Simulation summary

Compound & Space group & Theory & one-dimensional rms displacement of K atoms at 298 K [Å] & one-dimensional rms displacement of Cu atoms at 298 K [Å] & one-dimensional rms displacement of S atoms at 298 K [Å] \\
\hline
orthorhombic CuKS & Pnma & r2SCAN+rVV10 & 0.191 & 0.174 & 0.179 \\